Calculated properties

When zinc-blende CdS (F-43m) is calculated with GGA-PBE, the unit cell volume (8 atoms) is 209.7 Å³.

We ran MS1 on tetragonal tantalum vanadium nitride (TaV2N3) (#123) and found that its unit cell volume (6 atoms) is 66.06 Å³ and its volume per atom is 11.01 Å³.

We ran r²SCAN on orthorhombic hafnium titanium cobalt silicide (Hf2TiCo2Si3) (#63) and found that its cell volume (32 atoms) is 466.2 Å³.

When rhombohedral palladium indium tin antimonide (Pd3InSn2Sb6) (#148) is calculated with MACE-MPA-0 (machine-learned potential), the volume of the conventional unit cell (hexagonal axes) is 908.0 Å³ and the number of atoms in the cell is 36.

We ran r²SCAN on tetragonal La-Pd-Al compound LaPdAl5 (#123) and found that its volume of the conventional unit cell is 136.9 Å³ and its number of atoms in the cell is 7.

When hexagonal tantalum niobium tin carbide (TaNb2SnC2) (#194) is calculated with r²SCAN, the conventional cell volume is 169.6 Å³, the number of atoms in the cell is 12 and the volume per atom is 14.13 Å³.

We ran r²SCAN on hexagonal Ba-Pd-Sn compound BaPd3Sn2 (#183) and found that its unit cell volume (6 atoms) is 135.4 Å³.

We ran PET-OMAD-S (machine-learned potential) on Zn2SO (P4/mmm) and found that its volume of the unit cell is 51.64 Å³ and its number of atoms in the cell is 4.

We ran PET-OMat-S (machine-learned potential) on antiperovskite Sr3NSb (Pm-3m) and found that its cell volume is 142.1 Å³ and its number of atoms in the cell is 5.

When trigonal Cr4Zn2CN (#164) is calculated with PET-OMat-S (machine-learned potential), the volume of the unit cell is 89.19 Å³ and the number of atoms in the cell is 8.

When SnGe2S3 (P3m1) is calculated with GGA-PBE, the cell volume V (6 atoms) is 134.7 Å³.

When orthorhombic lithium cadmium chloride (LiCdCl3) (#36) is calculated with r2SCAN+D3(BJ), the unit cell volume is 458.8 Å³ and the number of atoms in the cell is 20.

When MgF2 (Pbcn) is calculated with GGA-PBEsol, the conventional cell volume is 129.0 Å³, the number of atoms in the cell is 12 and the volume per atom is 10.75 Å³.

When tetragonal Pb2MgSSe2 (#107) is calculated with r²SCAN, the conventional cell volume is 311.8 Å³ and the number of formula units Z is 2.

We ran PET-OMat-S (machine-learned potential) on tetragonal Ag2Au2GeSb3 (#123) and found that its unit cell volume is 185.3 Å³ and its number of formula units Z is 1.

When α-VO(SO4) is calculated with r2SCAN+U, the volume of the unit cell is 159.0 Å³ and the number of atoms in the cell is 14.